Computed values

Mo2BGe (P63/mmc) / DFT-HSE06 / density of electronic states g(E) within roughly 0.2 eV on either side of the Fermi level: 0.348 states/eV per atom
AgTi2 (I4/mmm) / DFT-PBEsol / density of electronic states g(E) within roughly 0.2 eV on either side of the Fermi level: 0.729 states/eV per atom / avg. Fermi velocity vF: 3.210 10⁵ m/s / ħω_p (directional average): 3.992 eV / Drude ħω_p (ab-plane component): 3.684 eV / Drude plasma frequency for light polarized along c: 4.546 eV / product of resistivity and electron mean free path, averaged over directions: 13.40 10⁻¹⁶ Ω m²